Calculated properties

Task: estimate the hybrid DFT (HSE06) result for a F_O center in WO3 glass (site average) (remark: this method failed its lab check; a learned potential made the glass).
Answer: (+/0) charge transition level above the VBM 3.45 eV and (+/0) charge transition level below the CBM 0.31 eV

Q: What does r2SCAN with spin–orbit coupling give for positive charge carriers (holes) in rhombohedral Ca3Ni7B2 (R-3m, no. 166) (remark: The undoped crystal's own electrons and holes change the coefficient by 10 μV/K or more up to 10²¹ per cm³ at 300 K, up to 10²¹ at 600 K and up to 10²¹ at 900 K, and the second set's often at heavier doping and lower temperature too. Those values, of which some even have their sign reversed, hang on the overlap, and on giving electrons and holes the same relaxation time. r2SCAN can close a real gap. HSE06 gives these bands no gap)?
A: The (S²σ/τ)_max at room temperature is 0.039 ×10¹⁰ W/(m K² s).

Task: estimate the DFT (r2SCAN) result for HfFeAs (P4/nmm).
Answer: hafnium electric field gradient (V_zz) -5.99 ×10²¹ V/m², EFG asymmetry parameter η at the Hf site 0.00, magnitude of C_Q(Hf) 488 MHz, highest NQR transition frequency for Hf 105 MHz, iron electric field gradient (V_zz) 0.74 ×10²¹ V/m² and EFG asymmetry parameter η at the Fe site 0.00

Task: estimate the DD-RSH-CAM with spin-orbit coupling result for zinc-blende BeSe (structure relaxed at the r²SCAN level).
Answer: calculated minimum direct band gap 5.81 eV
When it is measured, the smallest direct gap is 5.5 eV (zincblende, direct gap at zone centre).

Task: estimate the rev-vdW-DF2 result for orthorhombic BeCl2 (Ibam, no. 72) (fixed BeBr2 cell).
Answer: conduction-band effective mass 0.47 mₑ

Task: estimate the DFT (r2SCAN) result for the (001) surface of Ti5Si3 (I4/mcm) (ending in half a plane of Si over 2 Ti).
Answer: outward relaxation of surface Si atoms relative to the slab center -0.23 Å

Task: estimate the DFT (r2SCAN) result for trigonal BaAu8Bi3 (P3m1, no. 156).
Answer: mean Bader effective charge Q_B of Ba 1.34 e, mean Bader effective charge Q_B of Au -0.32 e and mean Bader effective charge Q_B of Bi 0.41 e

Q: What does r2SCAN+rVV10 give for a H-phase Ti2AlN(0001)/rhombohedral Bi2Te3(0001) stack?
A: The minimum atom–atom distance between film and substrate is 2.67 Å.

Task: estimate the r2SCAN+rVV10 result for a random alloy of Sn0.619Mo0.381S2 (P-3m1).
Answer: mean abs. μ_spin in Mo spheres 0.56 Bohr magnetons

Q: What does DFT (r2SCAN) give for tetragonal CsAgH2 (I-42d, no. 122)?
A: The phonon free energy F_ph(50 K) is 68 meV per atom, the phonon free energy F_ph(100 K) is 62 meV per atom, the phonon free energy F_ph(200 K) is 39 meV per atom, the phonon free energy F_ph(298 K) is 9 meV per atom, the phonon free energy F_ph(600 K) is -122 meV per atom and the phonon free energy F_ph(1000 K) is -349 meV per atom.

Q: What does r2SCAN+rVV10 give for amorphous Al76Zr24 oxide (remark: a learned potential made the glass)?
A: The harmonic heat capacity at 100 K is 0.199 J/g·K, the harmonic heat capacity at 150 K is 0.342 J/g·K, the harmonic heat capacity at 200 K is 0.466 J/g·K, the harmonic heat capacity at 250 K is 0.566 J/g·K, the harmonic heat capacity at room temperature is 0.644 J/g·K and the harmonic heat capacity at 400 K is 0.749 J/g·K.

Task: estimate the MACE-MPA-0 (machine-learned potential) result for orthorhombic BaZrO3 (Cmmm, no. 65).
Answer: lowest q = 0 optical phonon frequency ν_opt (minus sign if imaginary) 53.21 cm⁻¹

Q: What does DFT (r2SCAN) give for rhombohedral HfNi4Al3 (R-3m, no. 166)?
A: The elastic modulus c11 is 274 GPa, the elastic modulus c12 is 119 GPa, the elastic modulus c13 is 129 GPa, the elastic modulus c33 is 242 GPa, the elastic modulus c44 is 60.4 GPa and the elastic modulus c14 is -36.0 GPa.

Task: estimate the r2SCAN with spin–orbit coupling result for positive charge carriers (holes) in monoclinic Ti(PO4)F (C2/c, no. 15).
Answer: Seebeck coefficient at room temperature and a carrier concentration of 1e+18 cm⁻³ 750 μV K⁻¹, Seebeck coefficient at room temperature and a carrier concentration of 1e+19 cm⁻³ 552 μV K⁻¹, Seebeck coefficient at room temperature and a carrier concentration of 1e+20 cm⁻³ 356 μV K⁻¹ and Seebeck coefficient at room temperature and a carrier concentration of 1e+21 cm⁻³ 172 μV K⁻¹

Task: estimate the r2SCAN+rVV10 shifted to the HSE06 gap result for triclinic C19H15F3N2 (P-1, no. 2).
Answer: real part of the refractive index at 589 nm with the electric field 54° off the a axis 1.77, real part of the refractive index at 589 nm with the electric field 42° off the a axis 1.79 and index of refraction at 589 nm for light polarized 31° from the c-axis 1.97

Task: estimate the r2SCAN on a learned potential's paths result for vacancy-mediated calcium self-diffusion in triclinic CaNbO4 (P-1, no. 2) (ion charge: 2, path: the easiest).
Answer: migration barrier 1.53 eV

Q: What does DFT (r2SCAN) give for monoclinic Mg3Au4Al7 (C2/m, no. 12)?
A: The closest Au–Al contact distance is 2.51 Å and the closest Mg–Au contact distance is 2.84 Å.

Task: estimate the r2SCAN+rVV10 result for orthorhombic La2Pa2Te7 (Imm2, no. 44).
Answer: calculated electronic band gap E_g with SOC included 0.00 eV

Q: What does r2SCAN+rVV10 give for amorphous Sb43Si20Te37 (remark: a learned potential made the glass)?
A: The average Z*(Sb) is 1.11 e, the average Z*(Si) is 0.95 e and the average Z*(Te) is -1.78 e.

Q: What does r2SCAN with spin–orbit coupling give for tetragonal V3Mo2Au (P4/mmm, no. 123)?
A: The orbital moment per Mo atom (M ∥ c) is -0.006 Bohr magnetons, the orbital moment per Au atom (M ∥ c) is 0.008 Bohr magnetons, the m_L(Mo) with spins along the a direction is -0.007 Bohr magnetons and the m_L(Au) with spins along the a direction is 0.012 Bohr magnetons.

Task: estimate the r2SCAN+U result for tetragonal MgMn5O8 (I-4m2, no. 119).
Answer: band gap pressure coefficient -16.0 meV/GPa, calculated ∂E_g/∂(ln V) 2.24 eV, calculated volume deformation potential of the minimum direct band gap 2.15 eV, slope of ln(magnetic moment) vs. ln(volume) 0.19 and modulus of hydrostatic compression 140 GPa

Q: What does DFT (LDA) give for trigonal ZrSnPt3Se10 (P3m1, no. 156)?
A: The density of states within about 0.4 eV of the Fermi energy is 0.200 states/eV per atom.

Task: estimate the DFT (r2SCAN) result for monoclinic FeRuTe4 (P2/m, no. 10).
Answer: rms displacement of Fe along the a axis at 298 K 0.061 Å, √⟨u_b²⟩ of Fe at 298 K 0.064 Å, Fe c-axis RMS displacement at 298 K 0.059 Å, rms displacement of Ru along the a axis at 298 K 0.057 Å, √⟨u_b²⟩ of Ru at 298 K 0.058 Å and Ru c-axis RMS displacement at 298 K 0.056 Å

Task: estimate the r2SCAN+rVV10 result for a Mo_As center (6-fold site) in α-As2Te3 (with 12.5% molybdenum).
Answer: total spin magnetic moment of the cell 3.001 Bohr magnetons and highest spin magnetic moment among all atomic sites 2.271 Bohr magnetons